formula, space group, functional, result
C7H10O5, P1, MACE-MPA-0+D3(BJ) (machine-learned potential), volume of the conventional unit cell (22 atoms) 205.9 Å³
alpha-Ge, -, PBE, volume of the conventional unit cell 191.2 Å³; number of atoms in the cell 8; volume per atom 23.90 Å³
Ti2NbGe6, C222, LDA, volume of the conventional unit cell 276.8 Å³; number of atoms in the cell 18; volume per atom 15.38 Å³
Pb2ZrTiO6, Pmm2, MACE-MPA-0 (machine-learned potential), volume of the conventional unit cell 147.3 Å³; number of atoms in the cell 10
Cs2PaI4Cl2, C2/m, r²SCAN+rVV10, volume of the conventional unit cell 751.3 Å³; number of atoms in the cell 18
Cd6ZnSb2Te4, C2, r²SCAN+rVV10, volume of the conventional unit cell (52 atoms) 1670 Å³
LiMgScBr6, P-31c, r²SCAN+rVV10, volume of the conventional unit cell 472.0 Å³; number of formula units Z 2; volume per atom 26.22 Å³
WAg8, I4/mmm, r²SCAN, volume of the conventional unit cell 309.6 Å³; number of formula units Z 2